First-principles data

1. cubic ordered In0.75Ga0.25Sb(210) slab (space group P-43m, no. 215), top layer a half-occupied layer of InGa, then Sb: r2SCAN+rVV10 E_SS − E_V (filled surface states) 0.21 eV, mean of the two principal surface stresses (tension positive) 0.9 N/m
2. orthorhombic BaLaAgS3(001) slab (space group Cmcm, no. 63), top layer a half-occupied layer of BaAgS, then S: r2SCAN+rVV10 E_SS − E_V (filled surface states) 0.27 eV, mean of the two principal surface stresses (tension positive) -0.1 N/m
3. CuTi(PO4)2 (space group P21/m), (011) surface, ending in half a plane of O over Cu, half a plane of O and P: DFT (r2SCAN) E_SS − E_V (filled surface states) 0.32 eV, mean of the two principal surface stresses (tension positive) -0.7 N/m
4. orthorhombic zinc(II) sulfate(112) slab (space group Cmcm, no. 63), top layer O, then O: DFT (r2SCAN) E_SS − E_V (filled surface states) 0.28 eV, mean of the two principal surface stresses (tension positive) 0.7 N/m
5. BaNi2V2O8 (space group R-3), (01-15) surface, ending in O over 2 O: r2SCAN+U E_SS − E_V (filled surface states) 0.19 eV, mean of the two principal surface stresses (tension positive) 1.1 N/m
6. orthorhombic silver indium disulfide(110) slab (space group Pna21, no. 33), top layer AgS, then AgS and InS: DFT (r2SCAN) E_SS − E_V (filled surface states) 0.30 eV, mean of the two principal surface stresses (tension positive) -0.4 N/m
7. rhombohedral lithium nitrate(10-11) slab (space group R-3c, no. 167), top layer a half-occupied layer of LiO2, then NO: DFT (r2SCAN) E_SS − E_V (filled surface states) 0.28 eV, mean of the two principal surface stresses (tension positive) 0.3 N/m
8. tetragonal nickel(II) antimonate(110) slab (space group P42/mnm, no. 136), top layer 3 O, then Ni2Sb4O6: r2SCAN+U E_SS − E_V (filled surface states) 1.22 eV, mean of the two principal surface stresses (tension positive) 0.6 N/m
9. Na2Mg(CO3)2 (space group R-3), (0001) surface, ending in Na over CO3: DFT (r2SCAN) E_SS − E_V (filled surface states) 0.17 eV, mean of the two principal surface stresses (tension positive) -1.4 N/m
10. delafossite YCuO2(11-20) slab (space group R-3m, no. 166), top layer YCuO2, then YCuO2: DFT (r2SCAN) E_SS − E_V (filled surface states) 0.34 eV, unoccupied surface-state position below the conduction band edge 0.21 eV, mean of the two principal surface stresses (tension positive) -0.2 N/m
11. trigonal Ba3Si6O12N2(10-10) slab (space group P-3, no. 147), top layer Si, then O: DFT (r2SCAN) E_SS − E_V (filled surface states) 0.71 eV, unoccupied surface-state position below the conduction band edge 1.11 eV, mean of the two principal surface stresses (tension positive) -0.2 N/m
12. monoclinic Dy4B4O11F2(20-1) slab (space group C2/c, no. 15), top layer BO (out of BOF), then F (out of BOF), O, O, O, B, DyO, Dy2O, DyO, B, O, O, O, BOF, BOF and O: DFT (r2SCAN) (remark: 4f levels left out) E_SS − E_V (filled surface states) 0.71 eV, unoccupied surface-state position below the conduction band edge 0.79 eV, mean of the two principal surface stresses (tension positive) 0.8 N/m
13. tetragonal lanthanum copper oxytelluride(101) slab (space group P4/nmm, no. 129), top layer Te, then CuO: DFT (r2SCAN) E_SS − E_V (filled surface states) 0.36 eV, mean of the two principal surface stresses (tension positive) 0.5 N/m
14. double perovskite Ca2CrSbO6(10-1) slab, top layer 2 O, then O: r2SCAN+U E_SS − E_V (filled surface states) 0.37 eV, unoccupied surface-state position below the conduction band edge 0.66 eV, mean of the two principal surface stresses (tension positive) 1.9 N/m
15. Ba3Sc2O5F2 (space group I4/mmm), (100) surface, ending in Ba3Sc2O5F2 over Ba3Sc2O5F2: DFT (r2SCAN) E_SS − E_V (filled surface states) 0.22 eV, unoccupied surface-state position below the conduction band edge 1.26 eV, mean of the two principal surface stresses (tension positive) 1.1 N/m
16. melilite-type Ba2ZnGe2O7(101) slab, top layer O (out of GeO), then Ba, 2 O, Ge (out of GeO) and ZnO: DFT (r2SCAN) E_SS − E_V (filled surface states) 0.21 eV, mean of the two principal surface stresses (tension positive) 0.1 N/m
17. keatite silicon(IV) oxide(001) slab, top layer a half-occupied layer of O, then a half-occupied layer of O, O, 3 Si, O, 2 O, 2 O, O, 3 Si, O, 2 O, 2 O, O, 3 Si, O and 2 O: DFT (r2SCAN) E_SS − E_V (filled surface states) 2.50 eV, unoccupied surface-state position below the conduction band edge 1.14 eV, mean of the two principal surface stresses (tension positive) 2.0 N/m
18. orthorhombic InAsS3(103) slab (space group Pnma, no. 62), top layer S, then As, S, 2 S, InS2 and As: r2SCAN+rVV10 E_SS − E_V (filled surface states) 0.19 eV, unoccupied surface-state position below the conduction band edge 0.48 eV, mean of the two principal surface stresses (tension positive) 0.3 N/m
19. orthorhombic AsPO5(010) slab (space group P212121, no. 19), top layer O, then O and As: DFT (r2SCAN) E_SS − E_V (filled surface states) 0.62 eV, mean of the two principal surface stresses (tension positive) -0.4 N/m
20. orthorhombic InWO4(010) slab (space group Cmmm, no. 65), top layer O, then InWO2: r2SCAN+U E_SS − E_V (filled surface states) 0.74 eV, unoccupied surface-state position below the conduction band edge 0.25 eV, mean of the two principal surface stresses (tension positive) 2.0 N/m
21. monoclinic gallium sesquioxide(20-1) slab, top layer Ga, then O: DFT (r2SCAN) E_SS − E_V (filled surface states) 0.34 eV, mean of the two principal surface stresses (tension positive) -2.4 N/m
22. orthorhombic AgFe(SeO3)2(100) slab (space group Pna21, no. 33), top layer O, then O, Se, O and Ag: r2SCAN+U E_SS − E_V (filled surface states) 0.57 eV, mean of the two principal surface stresses (tension positive) -0.2 N/m
23. hexagonal lanthanum carbonate fluoride(10-10) slab (space group P-62m, no. 189), top layer O, then C: DFT (r2SCAN) E_SS − E_V (filled surface states) 0.24 eV, mean of the two principal surface stresses (tension positive) -0.1 N/m